DFT-r2SCAN predicts that Ca2SnO4 (calcium orthostannate) (Cmce) has a ΔE(VB1–VB2) of 0.00 eV.
DFT-r2SCAN predicts that Sc6UO12 (R-3) has a ΔE(VB1–VB2) of 0.00 eV.
r2SCAN+rVV10 gives C12H34B12N4 (P-1) a ΔE(VB1–VB2) of 0.00 eV.
r2SCAN+rVV10 predicts that K3Na2I5 (Immm) has a ΔE(VB1–VB2) of 0.00 eV.
DFT-r2SCAN gives Ca2Ga2SiO6(OH)2 (I-42m) a ΔE(VB1–VB2) of 0.00 eV.
r2SCAN+rVV10 gives PmPdSb (F-43m) a ΔE(VB1–VB2) of 0.00 eV.
DFT-r2SCAN predicts that Cs3NaZn2H8 (P-3m1) has a ΔE(VB1–VB2) of 0.19 eV.
DFT-r2SCAN gives Ca3(BO3)2 (calcium orthoborate) (P-1) a ΔE(VB1–VB2) of 0.51 eV.
r2SCAN+rVV10 predicts that Al2GeBr8 (C2/m) has a ΔE(VB1–VB2) of 0.37 eV.
r2SCAN+rVV10 predicts that BaHgGeSe4 (Ama2) has a ΔE(VB1–VB2) of 0.02 eV.
DFT-r2SCAN predicts that TlAgTiF6 (P3) has a ΔE(VB1–VB2) of 0.00 eV.
DFT-r2SCAN predicts that SrNd2Al2O7 (I4/mmm) has a ΔE(VB1–VB2) of 0.00 eV.
DFT-r2SCAN gives Na3LiTi2F12 (P-42_1c) a ΔE(VB1–VB2) of 0.00 eV.
r2SCAN+rVV10 predicts that C6H11N2O4P (P-1) has a ΔE(VB1–VB2) of 0.10 eV.
DFT-r2SCAN gives Rb2KRhF6 (Fm-3m) a ΔE(VB1–VB2) of 0.00 eV.
DFT-r2SCAN gives Cs2RbInF6 (Fm-3m) a ΔE(VB1–VB2) of 0.00 eV.
r2SCAN+rVV10 predicts that RbHoMgBr6 (P-31c) has a ΔE(VB1–VB2) of 0.00 eV.
r2SCAN+rVV10 predicts that C5H12ClN (P2_1/c) has a ΔE(VB1–VB2) of 0.00 eV.
DFT-r2SCAN gives Y6TeO12 (R-3) a ΔE(VB1–VB2) of 0.00 eV.
r2SCAN+rVV10 gives ZrBr4 (zirconium tetrabromide) (P2/c) a ΔE(VB1–VB2) of 0.00 eV.
DFT-r2SCAN predicts that TlRhF4 (C2/c) has a ΔE(VB1–VB2) of 0.02 eV.
DFT-r2SCAN predicts that half-Heusler TaCoSn has a ΔE(VB1–VB2) of 0.00 eV.
r2SCAN+rVV10 predicts that Cs3Ge2Br5Cl2 (I4/mmm) has a ΔE(VB1–VB2) of 0.42 eV.
DFT-r2SCAN predicts that BaY2O4 (barium yttrium oxide) (Cmcm) has a ΔE(VB1–VB2) of 0.00 eV.